Formula; Symmetry; System; Theory; Remark; Result; experiment
ordered Mg0.5Zn0.5O; R3m, rhombohedral; biaxially strained by +2.4% in the (0001) plane; r²SCAN; -; ε(0) 7.6; -
KAu2P; P4/nmm, tetragonal; -; r²SCAN, of the electrons alone, at long wavelengths; -; "birefringence Δn 1.995; index of refraction (n) 3.574"; -
Pt2Hg; Fd-3m, cubic; -; PBE; -; net magnetization 0.00 μ_B/atom; -
palladium sulfide (PdS); P4_2/mmc, tetragonal; -; r²SCAN+rVV10; -; "calculated density 6.18 g/cc; energy relative to competing phases 25 meV/atom; cohesive energy (E_coh) 4.21 eV atom⁻¹"; PdS (P42/m): density 6.7 g/cm³ (300 K), cohesive energy 3.8 eV per atom
TlBa2I5; I4/mcm; -; r²SCAN+rVV10; -; "calculated density 5.57 g/cc; energy relative to competing phases 36 meV/atom; cohesive energy (E_coh) 3.48 eV atom⁻¹"; -
NaAlSi; F-43m; -; PBEsol; -; "lowest zone-center optical phonon frequency (negative if imaginary) 261.6 cm-1; directionally averaged lattice thermal conductivity κL at 300 K 8.046 W m⁻¹ K⁻¹; isotropic average of the lattice thermal conductivity tensor at 300 K in the absence of isotopic disorder 8.057 W m⁻¹ K⁻¹"; -
alpha-ZnP2; P43212; -; r²SCAN; without LO-TO splitting; top zone-centre optical mode 481 cm-1; -
L10 NbIr; -; -; LDA; -; lowest zone-center optical phonon frequency (negative if imaginary) 151.5 cm-1; -